Simulation summary

NaCeOsH6 (F-43m) by r2SCAN => net magnetic moment 0.11 μB per atom
hexagonal Zr6CoGa2 (P-62m), (10-10) slab, Zr-terminated, with Ga beneath by r2SCAN => outer atoms move out from slab middle (Zr) -0.12 Å
ZnInGaO4 (R3m), interstitial Pt by r2SCAN with HSE06 band edges (remark: further charges may be stable) => zero phonon line (electron capture at charge +4) 1.72 eV
zinc-blende CdTe (F-43m), on the r2SCAN+rVV10 structure by HISS => calculated least direct gap 1.90 eV [experimental value: band gap 1.45 eV (298 K)]
monoclinic Sr2AcTaO6 (P21/c) by r2SCAN => energy above hull 31 meV/atom, cohesive energy 6.54 eV/atom, density 7.25 g/cm³, formation energy with spin-orbit coupling -3.325 eV/atom
monoclinic YTaS4 (P2/m) by r2SCAN+D3(BJ)+SOC => calculated band gap 0.47 eV
cubic double perovskite Ba2YBiO6, (100) slab, Ba2O2-terminated, with YBiO4 beneath, from the bulk band edges by HSE06 => surface ionization energy 5.37 eV
hexagonal Cr4GeAsN2 (P-6m2) by r2SCAN => field gradient Vzz (Ge) -16.7 ×10²¹ V/m², field gradient's asymmetry (Ge) 0.00, quadrupole coupling size (Ge) 79.0 MHz, highest NQR line (Ge) 13.2 MHz, field gradient Vzz (As) -7.51 ×10²¹ V/m², field gradient's asymmetry (As) 0.00
Li3UN3 (Pm-3m) by r2SCAN => mean Bader charge (Li) 0.88 e, mean Bader charge (U) 2.51 e, mean Bader charge (N) -1.71 e
monoclinic ScSbO3 (C2/c) by r2SCAN => shear modulus 52.4 GPa, Young's modulus 127 GPa, Poisson ratio 0.21, density 5.12 g/cm³, hydrostatic bulk modulus 69.6 GPa, universal anisotropy index 0.34
a-AlHfO (atomic ratio Al:Hf:O = 25:12.5:62.5), substitutional Fe on the Al site, site average, Fermi energy at the valence-band edge, relative to body-centred cubic iron and face-centred cubic aluminum by r2SCAN (remark: the same calculation in HSE06 failed its lab check; a learned potential made the glass) => formation energy (charge +1) 3.72 eV, formation energy (charge 0) 4.44 eV, formation energy (charge -1) 7.44 eV, formation energy (charge -2) 11.69 eV
tetragonal BaCaMg (P4/nmm) by r2SCAN => resistivity times mean free path, ρλ (along c) 30.41 10⁻¹⁶ Ω m²